First-principles data

According to DFT (r2SCAN), W5Re3 (P-4m2) has a formation energy of 0.0 eV atom⁻¹.
According to r²SCAN+U, CaTi2O4-type Fe<sub>3</sub>O<sub>4</sub> has a formation energy of -1.6 eV atom⁻¹. Experimentally, Fe3O4 (Fd-3m) has a formation enthalpy of -1118.4 kJ/mol.